K2NpSnS4 (P2/m) was studied in r2SCAN+rVV10, where its conduction-band effective mass along b equals 3.0 mₑ and its electron effective mass along [100] equals 13 mₑ. Within r2SCAN, CaBiO3 (R3) is found to have a n_o of 2.167 and a refractive index n_c (E ∥ c) of 2.180. Within r2SCAN+U, MnFe5(PO4)6 (P1) is found to have a Pugh ratio (K/G) of 3.58, a longitudinal elastic wave velocity (v_l) of 7.67 km/s, a shear sound velocity of 3.46 km/s, a mean sound velocity v_m of 3.90 km/s, a θ_D of 510 K and a κ_min of 1.6 W/(m·K). LaPd2PtGe (I4mm) was studied in r2SCAN, where its mean Bader basin volume V_Bader of La equals 20.6 Å3, its mean Bader basin volume V_Bader of Pd equals 18.9 Å3, its mean Bader basin volume V_Bader of Pt equals 22.7 Å3 and its mean Bader basin volume V_Bader of Ge equals 15.6 Å3. Mo-doped hcp-Co at 450 K was studied in r2SCAN, where its free energy of grain boundary segregation equals -0.150 eV, its E_seg at the most stable site equals -0.222 eV and its solute misfit volume equals 4.453 Å3. Within r2SCAN, BN (F-43m) is found to have a shortest B–N bond length of 1.56 angstrom. Dysprosium incorporated on the germanium sublattice in beta-GeSe2 (#14) (Wyck. 4e, frac. coords [0.17, 0.15, 0.28]) was studied in r2SCAN+rVV10 with HSE06 band edges (remark: 4f levels left out), where its (+/−) thermodynamic transition level above the valence band edge equals 0.90 eV and its (+/−) thermodynamic transition level below the conduction band edge equals 1.54 eV. KLi2As (Pmmn) was studied in r2SCAN, where its shortest Li–As bond length equals 2.60 angstrom and its shortest K–Li bond length equals 3.38 angstrom. Within r2SCAN, Er3Si5 on Ga2AsSb(110) is found to have an interfacial energy γ of 0.11 J/m2. Within r2SCAN and HSE06, Gd3NCl6 (P-1) is found to have a low-frequency dielectric constant of 11.9. LiBiO3 (lithium bismuthate) (Pccn) was studied in r2SCAN, where its rigidity modulus equals 57 GPa and its Young modulus equals 143 GPa. Within r2SCAN, SrIrAlSi2 (I-4m2) is found to have a ΔH_f of -0.63 eV atom⁻¹. NaGaW2O8 (P2/c) was studied in r2SCAN, where its energy above hull (E_hull) equals 0.0 meV atom⁻¹, its E_coh equals 5.84 eV atom⁻¹, its calculated density equals 7.05 g/cm^3 and its ΔE_f with SOC equals -2.281 eV atom⁻¹. Oxygen vacancy diffusion in ScNbO4 (scandium orthoniobate) (C2/m) (ion charge: -2, path: the easiest) was studied in HSE06 on a learned potential's paths, where its migration energy barrier equals 0.69 eV. Ca2HfBiO6 (P-1) (on the lattice of Ba2HfBiO6) was studied in r2SCAN, where its mean nearest-neighbor separation equals 2.217 angstrom and its ⟨d_NN⟩ (Ca site, 12-fold coordination) equals 3.046 angstrom. Within r2SCAN+rVV10, C10H11Cl4GaN2 (Cmc21) is found to have a mean atomic volume of 12.6 Å^3/atom.